DFT results

CdSnGe2O7 [C2] by r2SCAN+rVV10 => cell volume V 282.3 Å³, number of atoms in the cell 22
SrZrO3 [P4/mbm] by r²SCAN => cell volume 139.6 Å³, number of atoms in the cell 10, volume per atom 13.96 Å³